With r2SCAN+U shifted to the HSE06 gap, we obtain for Na2CaCoCl6 in No. 146 an onset of direct absorption at 1 per μm of 4.69 eV, a calculated onset above band gap of 0.08 eV, an onset of direct absorption at 10 per μm of 5.66 eV, a direct absorption at 589 nm of 0.00 per μm and an efficiency of an ideal solar cell 0.5 μm thick by direct absorption of 0.0 %.

Calculations on a neutral Ge monovacancy in indium germanate in No. 227 (Ge-rich) with r²SCAN yield a change of net moment of 0.0 μB.